First-principles data

r2SCAN predicts that Ca2 Fe1 O6 Zn1 (R-3) has a mean combined spin moment of each Fe atom and the polarization it induces of 3.98 μ_B. r2SCAN+U gives O8 P2 Sr1 V1 Zn1 (P-1) a mean combined spin moment of each V atom and the polarization it induces of 3 μ_B. r2SCAN predicts that LaFe2C2 (Fddd) (remark: The state that began with all its spins parallel has lost its moments, and lies 2.3 meV per spin above this order in r2SCAN, which is far less than parallel spins do in the model. So its spins don't follow the model, and none of these values can be relied on) has a mean combined spin moment of each Fe atom and the polarization it induces of 0.90 μ_B. r2SCAN+U gives Ba3 Mo2 O8 (C2) (remark: Some of its fitted couplings may be false, so none of these values can be relied on) a mean combined spin moment of each Mo atom and the polarization it induces of 1 μ_B. r2SCAN predicts that La1 Ni1 Rh1 Si2 (I-4m2) has a mean combined spin moment of each Ni atom and the polarization it induces of 0.60 μ_B and a mean combined spin moment of each Rh atom and the polarization it induces of 0.35 μ_B. r2SCAN predicts that Ca9 Fe2 N8 (C2/m) (remark: With all its spins parallel, the crystal lies 60 meV per spin above this order in r2SCAN, which is far more than in the model. So its spins don't follow the model, and none of these values can be relied on) has a mean combined spin moment of each Fe atom and the polarization it induces of 2.3 μ_B. r2SCAN predicts that Ag1 Hf1 O6 Te1 (C2/c) has a mean combined spin moment of each Ag atom and the polarization it induces of 1 μ_B. r2SCAN predicts that Al1 Ir1 O6 Y1 (P-31c) has a mean combined spin moment of each Ir atom and the polarization it induces of 2.78 μ_B. r2SCAN+U gives F6 K1 Mn1 Rb2 (I4/m) a mean combined spin moment of each Mn atom and the polarization it induces of 4 μ_B. r2SCAN+U gives Eu1 Hf1 S3 (Pnma) a mean combined spin moment of each Eu atom and the polarization it induces of 6.98 μ_B. r2SCAN+U predicts that Cu1 O5 Ti1 Zr1 (P212121) has a mean combined spin moment of each Cu atom and the polarization it induces of 1 μ_B. r2SCAN+U+rVV10 predicts that Cl2 F5 Mn2 Tl3 (I4/mmm) has a mean combined spin moment of each Mn atom and the polarization it induces of 5 μ_B. r2SCAN+U+rVV10 predicts that Au2 F8 Ni1 (C2) has a mean combined spin moment of each Ni atom and the polarization it induces of 2 μ_B. r2SCAN+U predicts that Tutton salt Rb2Mn(SO4)2·6H2O has a mean combined spin moment of each Mn atom and the polarization it induces of 5 μ_B. r2SCAN gives Cu1 Ni1 S2 (P-4m2) a mean combined spin moment of each Ni atom and the polarization it induces of 1.31 μ_B. r2SCAN gives MnFeSe2 (P-4m2) a mean combined spin moment of each Mn atom and the polarization it induces of 4.23 μ_B and a mean combined spin moment of each Fe atom and the polarization it induces of 3.53 μ_B. r2SCAN+U gives CsVHP3O10 (C2/c) a mean combined spin moment of each V atom and the polarization it induces of 2 μ_B. r2SCAN+U predicts that Ca1 Mn1 O8 S2 (P-3m1) has a mean combined spin moment of each Mn atom and the polarization it induces of 5 μ_B. r2SCAN+U gives F6 K3 Mo1 (Fm-3m) a mean combined spin moment of each Mo atom and the polarization it induces of 3 μ_B. r2SCAN+U predicts that Ag1 F6 Ni1 Y1 (P-31c) has a mean combined spin moment of each Ni atom and the polarization it induces of 2 μ_B. r2SCAN gives Hf2TiTe4 (C2/m) a mean combined spin moment of each Ti atom and the polarization it induces of 1.51 μ_B. r2SCAN+U gives NaMnVCl6 (P-31c) a mean combined spin moment of each Mn atom and the polarization it induces of 5 μ_B and a mean combined spin moment of each V atom and the polarization it induces of 2 μ_B. r2SCAN+rVV10 predicts that Tl2MnGeTe4 (I-42m) has a mean combined spin moment of each Mn atom and the polarization it induces of 5 μ_B. r2SCAN gives O4 Ru1 Sb1 (I41md) a mean combined spin moment of each Ru atom and the polarization it induces of 1 μ_B. r2SCAN+U gives Co1 O6 Sr2 Ti1 (Fm-3m) a mean combined spin moment of each Co atom and the polarization it induces of 1 μ_B. r2SCAN predicts that Cl6 Cu2 K1 Sr1 (P-1) has a mean combined spin moment of each Cu atom and the polarization it induces of 0.50 μ_B. r2SCAN+U+rVV10 gives Co2 Mn1 O6 (P-1) a mean combined spin moment of each Co atom and the polarization it induces of 1 μ_B and a mean combined spin moment of each Mn atom and the polarization it induces of 3 μ_B. r2SCAN+U+rVV10 gives Br7 Mn1 Rb3 (P4/mbm) a mean combined spin moment of each Mn atom and the polarization it induces of 3 μ_B. r2SCAN+U predicts that F5 La1 Ni1 (C2/c) has a mean combined spin moment of each Ni atom and the polarization it induces of 2 μ_B. r2SCAN gives NbV2Sn (P4/mmm) (remark: The state that began with all its spins parallel has moments of quite other sizes, and lies 89 meV per spin above this order in r2SCAN, which is far more than in the model. So its spins don't follow the model, and none of these values can be relied on) a mean combined spin moment of each V atom and the polarization it induces of 1.56 μ_B. r2SCAN+U gives Ti3VO8 (C222) a mean combined spin moment of each V atom and the polarization it induces of 1 μ_B. r2SCAN+U predicts that B1 Co1 F5 (C2/c) has a mean combined spin moment of each Co atom and the polarization it induces of 3 μ_B.